DFT results

With r2SCAN, we obtain for BaF₈MgZn₂ in P1̄, No. 2 an enthalpy of formation of -3.22 eV/atom.
Calculations on As₄Be₂GeSn in I4̄, No. 82 with mBEEF (remark: doubtful) yield an electron band mass of 0.23 m₀.
With r2SCAN+U, we obtain for Co₃Fe₇GeO₁₆Zn in P1, No. 1 a largest atomic magnetic moment of 3.95 μB, a volume magnetization μ_0M of 0.51 T and an energy advantage of parallel spin alignment over the best alternative arrangement of -149 meV per magnetic atom.
Calculations on Ag₂Ca₂Zn₃ in C2/m, No. 12 with r2SCAN yield a volume-normalized absorption cross section of a small nanosphere in water (400–700 nm) of 27 μm²/μm³ and a volume-normalized absorption cross section of a small nanosphere in water (700–1350 nm) of 3.5 μm²/μm³.
With r2SCAN, we obtain for AlCe₃S₇Ti in P6₃, No. 173 a net spin moment of 0.42 μ_B/atom.
With r2SCAN, we obtain for F₁₁PrZr₂ in Ibam, No. 72 (remark: 4f levels left out) an energy above the ground-state hull of 10 meV atom⁻¹ and a theoretical density of 4.07 g/cm^3.
With r2SCAN, we obtain for Dion–Jacobson Nb₃O₁₀RbSr₂ an elastic constant C11 of 284 GPa, an elastic constant C12 of 41.5 GPa, an elastic constant C13 of 51.9 GPa, an elastic constant C33 of 114 GPa, an elastic constant C44 of 5.8 GPa and an elastic constant C66 of 72.5 GPa.
Calculations on Bi₄I in C2/m, No. 12 with r2SCAN+rVV10 yield a B_0 of 30 GPa.
With r2SCAN, we obtain for AsSb₂Sc₄Te in P2/m, No. 10 an elastic constant C46 of 16.7 GPa.
With r2SCAN+rVV10, we obtain for Br₆NaRbTi in P312, No. 149 a cell volume per atom of 34.6 A^3/atom.
With r2SCAN, we obtain for Al₄InPd₅ in P4/mmm, No. 123 a DOS at E_F of 0.29 per eV per atom.
With HSEsol, we obtain for the (001) SiSn surface in I2₁3, No. 199 (H-passivated thin film, t = 3.6 Å) a conduction band minimum below the vacuum level of 2.99 eV.